Within Stillinger-Weber (force field), Cd2Zn2S3Se (Cm) is found to have a Θ_D (elastic) of 320.8 K.
Within DFT-PBEsol, tetragonal Ba₂CaAu (P4/mmm) is found to have a Θ_D (elastic) of 135.6 K.
orthorhombic WRuCu₂ (Amm2) was studied in DFT-PBEsol, where its Θ_D (elastic) equals 382.0 K.
Within DFT (r2SCAN), orthorhombic TiSi₃O₈ (Pmmm) is found to have a Θ_D (elastic) of 1060 K.